Calculated properties

r2SCAN gives Sn<sub>3</sub>GeSi<sub>2</sub> (space group C222<sub>1</sub>, No. 20) (remark: doubtful) a CBM effective mass of 0.03 m0.
r²SCAN+rVV10 gives RbNaSiS<sub>3</sub> (space group P-1, No. 2) a splitting of the top two valence bands of 0.01 eV.
r²SCAN with spin–orbit coupling predicts that conduction electrons in Mg<sub>2</sub>GeS<sub>4</sub> (space group Pnma, No. 62) has a maximum power factor per unit relaxation time (PF/τ) at 300 K of 7.2 ×10¹⁰ W/(m K² s), a maximum power factor per unit relaxation time (PF/τ) at 600 K of 18 ×10¹⁰ W/(m K² s) and a maximum power factor per unit relaxation time (PF/τ) at 900 K of 26 ×10¹⁰ W/(m K² s).
r²SCAN with spin–orbit coupling gives Ca2CrVO6 (space group P21/c) a Cr orbital moment for magnetization along [1 0 −0.23] of -0.026 μ_B and a m<sub>orb</sub>(Cr) for M ∥ b of -0.026 μ_B.
PET-OMAD-S+D3(BJ) (machine-learned potential) predicts that MgBeCd4Se2Te4 (space group C2) has a modulus of rigidity (Hill average) of 15.02 GPa, a Hill-averaged Young's modulus of 40.94 GPa, a highest phonon frequency at q = 0 for the cell used in the calculation of 454.1 cm⁻¹, a mixing enthalpy with respect to Imm2 BeCd<sub>2</sub>SeTe<sub>2</sub> and Imm2 MgCd<sub>2</sub>SeTe<sub>2</sub> of -12.21 meV/atom, a polycrystalline Poisson's ratio ν (Hill average) of 0.362 and a polycrystalline longitudinal sound velocity of 3.527 km s⁻¹.
r²SCAN+U gives nickel cobalt chromium oxide (NiCoCrO<sub>4</sub>) (space group P4<sub>1</sub>22, No. 91) a site-resolved magnetic moment (Ni) of 1.61 μ_B, a site-resolved magnetic moment (Co) of -2.77 μ_B and a site-resolved magnetic moment (Cr) of 2.34 μ_B.
r²SCAN+rVV10 predicts that cerium plutonium iodide (Ce<sub>2</sub>PuI<sub>6</sub>) (space group C2/m, No. 12) has a site-resolved magnetic moment (Ce) of 1.49 μ_B and a site-resolved magnetic moment (Pu) of 5.46 μ_B.
EAM (force field) predicts that intermetallic Pd<sub>5</sub>AuAg<sub>2</sub> (space group P2/m, No. 10) has a minimum optical phonon frequency ω<sub>min</sub> at the Γ point (imaginary modes negative) of 51.53 cm⁻¹.
r²SCAN+U gives Co3O2F4 (space group P-1) an energy separation between the spin-up and spin-down valence band maxima of 0.06 eV and an opposite-spin conduction band edge above the CBM of 0.35 eV.
r2SCAN gives strontium iron palladium oxide (Sr<sub>2</sub>FePdO<sub>6</sub>) (space group R-3, No. 148) a volume per atom of 12 Å³ per atom.
r²SCAN+U+rVV10 gives sodium thallium manganese bromide (NaTl<sub>2</sub>MnBr<sub>5</sub>) (space group Cmc2<sub>1</sub>, No. 36) a magnitude of the Mn spin magnetic moment with spin-orbit coupling of 4.58 μ_B.
PBEsol with spin–orbit coupling gives rhodium antimonide (Rh<sub>2</sub>Sb) (space group Pnma, No. 62) a temperature coefficient of resistivity at 300 K of 0.35 % per K, a specific electrical resistance at 77 K of 12 μΩ-cm, a resistivity of a 8 nm nanowire along the most favorable of the three axes at 300 K of 60 μΩ-cm, a current-weighted carrier mean free path ℓ (300 K) of 3.4 nm, a Drude momentum relaxation time at 300 K of 12 fs and an electronic part of the thermal conductivity at 300 K derived from the electrical resistivity via the W–F law of 11 W/m-K.
r²SCAN+rVV10 gives Te<sub>2</sub>SeO<sub>7</sub> (space group Pmn2<sub>1</sub>, No. 31) (at 300 K) a frequency below which phonons contribute 50% of κ<sub>L</sub> in 100 nm grains of 45 cm⁻¹ and a frequency below which phonons contribute 90% of κ<sub>L</sub> in 100 nm grains of 247 cm⁻¹.
SevenNet-l3i5 (machine-learned potential) predicts that ordered Sn<sub>2</sub>Ge<sub>0.5</sub>Si<sub>0.5</sub>C (space group Pm, No. 6) (+4.5% uniaxial strain along [100]) has a strain energy per atom of 7.678 meV/atom and an axial stress under uniaxial loading (tensile positive) of 2.296 GPa.
r²SCAN+rVV10 predicts that C<sub>10</sub>H<sub>6</sub>Cl<sub>2</sub>N<sub>2</sub>S<sub>2</sub> (space group P-1, No. 2) has a B<sub>0</sub> of 14 GPa.
r2SCAN predicts that NdZn (space group Pm-3m) has a Nd 5d electron count per atom (filled states) of 2.7, a DOS-weighted average of E − E<sub>F</sub> over occupied Nd 5d states of -1.59 eV, a Zn 3d electron count per atom (filled states) of 9.9 and a DOS-weighted average of E − E<sub>F</sub> over occupied Zn 3d states of -7.23 eV.
r2SCAN predicts that Pb<sub>2</sub>Cm<sub>2</sub>O<sub>7</sub> (space group Fd-3m, No. 227) has an electron effective mass m<sub>n</sub>* (density of states) of 0.26 m0, an effective density of states for electrons at T = 300 K of 3.3e+18 per cm³, an energy separation to the next conduction band of the same spin of 2.42 eV, an effective hole mass of 2.6 m0, a m<sub>dh</sub>* of 4.7 m0 and a VB effective density of states at 300 K of 2.6e+20 per cm³.
r²SCAN+rVV10 gives barium lanthanum oxide (BaLaO) (space group P4/nmm, No. 129) a ρ<sub>calc</sub> of 4.21 g cm⁻³.
r2SCAN gives TbAu2In (space group Fm-3m) a stiffness coefficient c<sub>11</sub> of 121 GPa, a stiffness coefficient c<sub>12</sub> of 93.7 GPa and a stiffness coefficient c<sub>44</sub> of 34.1 GPa.
r2SCAN gives intermetallic V<sub>4</sub>Mo<sub>3</sub>Sn (space group P4/mmm, No. 123) a R(450 nm) of 58 %, a R(550 nm) of 57 %, a R(633 nm) of 58 % and a R(650 nm) of 59 %.
r²SCAN+rVV10 with HSE06 band edges predicts that N substituting for S (N<sub>S</sub>) in ordered AgAlTe<sub>1.5</sub>S<sub>0.5</sub> (space group C2, No. 5) (in the growth that favours it most) has a formation energy at the VBM for charge state 0 of 2.95 eV and a formation energy at the VBM for charge state -1 of 3.02 eV.
HSE06 predicts that Si substituting for Al (Si<sub>Al</sub>) in CuAlSeS (space group I2<sub>1</sub>2<sub>1</sub>2<sub>1</sub>, No. 24) has a trap level E<sub>t</sub> − E<sub>v</sub> (-/+) of 2.05 eV and a trap depth E<sub>c</sub> − E<sub>t</sub> (-/+) of 0.57 eV.
r2SCAN gives TaNb4W4 (space group I4/mmm) a volume per atom of 17 Å³ per atom.
LDA gives Rb3FeO4 (space group I4/mmm) (remark: doubtful: it includes the strain energy of another functional's geometry) a heat of formation of -1.5 eV/atom.